Calculated properties

At the PET-OMat-S (machine-learned potential) level, Ga6InSb7 [No. 160] shows a unit cell volume (hexagonal axes, 42 atoms) of 1299 Å³.
According to PBEsol, Co3FeHf2Ni3 [No. 1] has a unit cell volume of 110.7 Å³ and a number of atoms in the cell of 9.